Within DFT (r2SCAN), MnKBr₄ (space group P1̄, #2) is found to have a density of 3.65 g/cm³, an energy above competing phases of 29 meV/atom and a cohesive energy of 2.86 eV/atom.

SrAl₂O₇B₂ (space group R32, #155) was studied in r2SCAN+rVV10, where its density equals 2.75 g/cm³, its energy above competing phases equals 60 meV/atom and its cohesive energy equals 6.58 eV/atom.

AgCuInGaSe4 (space group I-4) was studied in r2SCAN+rVV10, where its density equals 5.73 g/cm³, its energy above competing phases equals 4 meV/atom and its cohesive energy equals 3.50 eV/atom.

Within r2SCAN+rVV10, KTh2Se6 (space group Immm) is found to have a density of 6.34 g/cm³, an energy above competing phases of -23 meV/atom, a cohesive energy of 5.01 eV/atom and a states at Fermi level of 0.08 per eV per atom.

Experimentally, Ca(HF2)2 (phase not stated) has a density of 2.613 g/cm³. Within DFT (r2SCAN), calcium hydrogen difluoride (Ca(HF₂)₂) (space group Fddd, #70) is found to have a density of 2.66 g/cm³ and an energy above competing phases of -38 meV/atom.

Within r2SCAN+rVV10, MnUCN (space group Pnma, #62) is found to have a density of 11.42 g/cm³, an energy above competing phases of 59 meV/atom, a cohesive energy of 6.25 eV/atom and a states at Fermi level of 0.73 per eV per atom.

Within DFT (r2SCAN), zinc metagermanate ilmenite is found to have a density of 6.26 g/cm³, an energy above competing phases of 16 meV/atom and a cohesive energy of 4.53 eV/atom.

BaCa2FeTe4Br (space group I4/mcm) was studied in DFT-PBE, where its density equals 5.06 g/cm³ and its cohesive energy equals 3.59 eV/atom.

CuSr₂K (space group P3̄m1, #164) was studied in DFT-PBEsol, where its density equals 2.60 g/cm³ and its states at Fermi level equals 0.84 per eV per atom.

Within DFT (r2SCAN), Rb2K4O3 (space group C2/m) is found to have a density of 3.02 g/cm³, an energy above competing phases of 6 meV/atom and a cohesive energy of 2.62 eV/atom.

Within DFT (r2SCAN), Nb2Ni3Ge (space group P63/mmc) is found to have a density of 9.04 g/cm³, an energy above competing phases of 24 meV/atom, a cohesive energy of 5.50 eV/atom and a states at Fermi level of 0.52 per eV per atom.

Sn₂Cu₄Th₃ (space group P3̄m1, #164) was studied in DFT (r2SCAN), where its density equals 9.86 g/cm³, its cohesive energy equals 4.80 eV/atom and its states at Fermi level equals 0.72 per eV per atom.

Within DFT (r2SCAN), PbEuLi₂ (space group Fm3̄m, #225) is found to have a density of 6.87 g/cm³, an energy above competing phases of -30 meV/atom, a cohesive energy of 2.54 eV/atom and a states at Fermi level of 0.13 per eV per atom.

Within DFT (r2SCAN), Sn₃MgLi₂ (space group P3̄m1, #164) is found to have a density of 5.04 g/cm³, an energy above competing phases of 64 meV/atom, a cohesive energy of 2.66 eV/atom and a states at Fermi level of 0.31 per eV per atom.

Within DFT-PBE, TlZnLa (space group P6₃mc, #186) is found to have a density of 8.52 g/cm³, an energy above competing phases of -10 meV/atom, a cohesive energy of 2.85 eV/atom and a states at Fermi level of 0.13 per eV per atom.

Experiment gives BaCl2(H2O)2 (phase not stated) a density of 3.097 g/cm³ (297 K, monoclinic). BaCl₂·2H₂O (space group C2/c, #15) was studied in DFT (r2SCAN), where its density equals 3.14 g/cm³, its energy above competing phases equals -5 meV/atom and its cohesive energy equals 3.87 eV/atom.

LaCuSb2 (space group P4/nmm) was studied in DFT (r2SCAN), where its density equals 7.37 g/cm³, its energy above competing phases equals -12 meV/atom, its cohesive energy equals 4.06 eV/atom and its states at Fermi level equals 0.37 per eV per atom.

Within DFT (r2SCAN), ScCsSe₂ (space group R3̄m, #166) is found to have a density of 4.76 g/cm³ and a cohesive energy of 4.28 eV/atom.

Within DFT (r2SCAN), YCmH₃ (space group Fd3̄m, #227) is found to have a density of 7.74 g/cm³, a cohesive energy of 3.60 eV/atom and a states at Fermi level of 0.356 per eV per atom.

MgHfPt2 (space group Fm-3m) was studied in DFT (r2SCAN), where its density equals 14.48 g/cm³, its cohesive energy equals 5.92 eV/atom and its states at Fermi level equals 0.44 per eV per atom.

Within r2SCAN+rVV10, ZrPtSe₄ (space group P2/c, #13) is found to have a density of 7.01 g/cm³, an energy above competing phases of 82 meV/atom and a cohesive energy of 4.74 eV/atom.

Within DFT (r2SCAN), CuK₂F₆ (space group I4/mmm, #139) is found to have a density of 3.23 g/cm³, an energy above competing phases of -33 meV/atom and a cohesive energy of 3.42 eV/atom.

Within DFT (r2SCAN), PtLi₂Si₂ (space group R3̄m, #166) is found to have a density of 6.87 g/cm³, an energy above competing phases of 60 meV/atom, a cohesive energy of 4.17 eV/atom and a states at Fermi level of 0.24 per eV per atom.

Np3Zr3Ru4Hg2 (space group P4/mmm) was studied in DFT-PBE, where its density equals 12.27 g/cm³, its energy above competing phases equals 89 meV/atom, its cohesive energy equals 5.37 eV/atom and its states at Fermi level equals 1.42 per eV per atom.